Simulation summary

NSc₂ (R3̄m, #166)
functional: r2SCAN
unit cell volume (hexagonal axes, 9 atoms): 143.6 Å³

AlCuSc (Imma, #74)
functional: r2SCAN
unit cell volume: 193.9 Å³
number of formula units Z: 4
volume per atom: 16.16 Å³

Cu2Al3 (Immm)
functional: PBEsol
unit cell volume (10 atoms): 138.2 Å³

F₆VZr (I4/mmm, #139)
functional: PBEsol
unit cell volume: 263.7 Å³
number of formula units Z: 2

Pd2ZrIn (Fm-3m)
functional: SCAN
unit cell volume (Z = 4): 282.1 Å³
volume per atom: 17.63 Å³

Ba₂LiTe₅U (Cmc2₁, #36)
functional: r2SCAN+rVV10
unit cell volume (36 atoms): 1270 Å³

Hf₂Ni₃Rh₃ (Pmmm, #47)
functional: r2SCAN
unit cell volume (Z = 1): 111.6 Å³

Ir₅Nb₄ (I4/mmm, #139)
functional: HSE06
unit cell volume: 281.2 Å³
number of atoms in the cell: 18

Ca₂O₃Zn (P3̄m1, #164)
functional: rigid-ion Morse (force field)
unit cell volume (Z = 1): 72.31 Å³
volume per atom: 12.05 Å³

trirutile O₆Sb₂Zn
functional: r2SCAN
unit cell volume (18 atoms): 204.5 Å³

Pb₃RhSr (P6̄m2, #187)
functional: PBEsol
unit cell volume (Z = 1): 141.3 Å³

LuCo2Si2 (I4/mmm)
functional: r2SCAN
unit cell volume (10 atoms): 139.0 Å³
volume per atom: 13.90 Å³

CGe₂Si₄Sn (Cm, #8)
functional: GFN1-xTB (tight binding)
unit cell volume: 651.4 Å³
number of atoms in the cell: 32

Ga5P4As (Imm2)
functional: r2SCAN+D3(BJ)
unit cell volume (20 atoms): 408.8 Å³
volume per atom: 20.44 Å³

AlC₃N₅ (Pmma, #51)
functional: r2SCAN+rVV10
unit cell volume: 318.1 Å³
number of atoms in the cell: 18
volume per atom: 17.67 Å³

Hf3ZrN4 (Pm-3m)
functional: r2SCAN
unit cell volume (8 atoms): 93.60 Å³

Al₄Br₄La₅ (I4/mcm, #140)
functional: r2SCAN+rVV10
unit cell volume: 1382 Å³
number of atoms in the cell: 52

AsTeI (C2/m)
functional: r2SCAN+D4
unit cell volume: 389.3 Å³
number of formula units Z: 4

β-NaFeO2-type InLiSe₂
functional: r2SCAN
unit cell volume: 422.9 Å³
number of atoms in the cell: 16

GeIn₄S₄ (Pa3̄, #205)
functional: HSE06
unit cell volume (Z = 8): 1881 Å³
volume per atom: 26.13 Å³

Ba₂HfO₆Zr (P4/mmm, #123)
functional: PBEsol
unit cell volume: 145.4 Å³
number of atoms in the cell: 10

AgO₃Ta (R3̄c, #167)
functional: SevenNet-0 (machine-learned potential)
unit cell volume (hexagonal axes): 375.9 Å³
number of atoms in the cell: 30
volume per atom: 12.53 Å³

GaN₂PdTi₆ (Fm3̄m, #225)
functional: r2SCAN
unit cell volume: 548.4 Å³
number of atoms in the cell: 40

CrNaSe₂ (P3̄m1, #164)
functional: PBEsol
unit cell volume: 81.07 Å³
number of formula units Z: 1
volume per atom: 20.27 Å³